Ga$_3$RuC$_4$ (Immm); PBEsol; unit cell volume 181.3 Å³; number of atoms in the cell 16
CaZn2Al2 (P4/mmm); PBEsol; unit cell volume 93.60 Å³; number of formula units Z 1
HfTi$_2$Sb (P4$_2$/mmc); PBEsol; unit cell volume (8 atoms) 147.5 Å³; volume per atom 18.44 Å³
VMoS$_4$F (P1); r²SCAN+rVV10; unit cell volume (Z = 11) 1393 Å³; volume per atom 18.09 Å³
La3SnN (Pm-3m); PBEsol; unit cell volume 128.1 Å³; number of atoms in the cell 5
Ba$_2$SbGeAs (P2$_1$/m); PET-OMat-S (machine-learned potential); unit cell volume (10 atoms) 353.2 Å³; volume per atom 35.32 Å³
In$_2$MnHgF$_6$ (Fm$\bar{3}$m); HSE06; unit cell volume (40 atoms) 810.5 Å³
BaMg$_2$Zn$_2$ (Cmmm); HSE06; unit cell volume 262.9 Å³; number of atoms in the cell 10; volume per atom 26.29 Å³
U2Ta (P6/mmm); r2SCAN; unit cell volume (Z = 1) 57.61 Å³; volume per atom 19.20 Å³
Ba2Pt6BAs (R-3m); r2SCAN; unit cell volume (hexagonal axes) 588.0 Å³; number of atoms in the cell 30; volume per atom 19.60 Å³
Hf$_7$P$_4$ (C2/m); r2SCAN; unit cell volume 784.5 Å³; number of atoms in the cell 44
LiAlS$_2$ (P$\bar{4}$m2); r²SCAN+D3(BJ); unit cell volume (Z = 1) 77.04 Å³; volume per atom 19.26 Å³
Pb$_2$NbZrO$_6$ (Fm$\bar{3}$m); PBE; unit cell volume (40 atoms) 566.1 Å³
Mn$_6$FeGaN$_2$ (Fm$\bar{3}$m); PBEsol; unit cell volume (40 atoms) 396.4 Å³; volume per atom 9.909 Å³
TaMo$_2$B$_6$ (R$\bar{3}$m); PET-OMAD-S (machine-learned potential); unit cell volume (hexagonal axes, Z = 3) 236.7 Å³
BaGaAlTe$_4$ (P4/nbm); r²SCAN+rVV10; unit cell volume (14 atoms) 489.0 Å³
NbMoO$_4$ (I$\bar{4}$m2); PET-OMAD-S (machine-learned potential); unit cell volume 134.8 Å³; number of formula units Z 2
Y$_4$AsBiSb$_2$ (Cmmm); MACE-MPA-0 (machine-learned potential); unit cell volume (16 atoms) 465.9 Å³
Cs$_2$AuCuTe$_2$ (C2/m); r²SCAN+D4; unit cell volume 513.1 Å³; number of formula units Z 2
RuIr$_2$Si$_6$ (I4/mmm); RPBE; unit cell volume 282.0 Å³; number of atoms in the cell 18
CoH (Fm$\bar{3}$m); PBE; unit cell volume (Z = 4) 50.65 Å³
ErCu(TeO3)2Cl (P21/c); r2SCAN; unit cell volume 715.9 Å³; number of formula units Z 4; volume per atom 16.27 Å³
Ge$_2$SbScO$_5$ (P3m1); rev-vdW-DF2; unit cell volume (9 atoms) 132.8 Å³; volume per atom 14.76 Å³
CdZn$_3$S$_4$ (P3m1); PBE; unit cell volume 172.4 Å³; number of formula units Z 1
CrB-type HfAl (Cmcm); r2SCAN; unit cell volume (8 atoms) 150.3 Å³
KAuF$_6$ (R$\bar{3}$); r2SCAN; unit cell volume (hexagonal axes) 350.2 Å³; number of formula units Z 3; volume per atom 14.59 Å³
Be(HCO3)2 (C2/c); r²SCAN+rVV10; unit cell volume 413.2 Å³; number of atoms in the cell 44
RuNiAl$_2$ (Cmmm); TPSS; unit cell volume 202.2 Å³; number of formula units Z 4; volume per atom 12.64 Å³
YAu$_3$S$_3$ (Fddd); r²SCAN+rVV10; unit cell volume (Z = 16) 2510 Å³
CaCu2SiSe4 (I222); r2SCAN; unit cell volume (16 atoms) 354.1 Å³
Cs2NaAsF6 (Fm-3m); N12-SX; unit cell volume (Z = 4) 708.7 Å³
Fr$_4$K$_2$BiSb (P$\bar{6}$m2); r²SCAN+rVV10; unit cell volume 420.1 Å³; number of atoms in the cell 8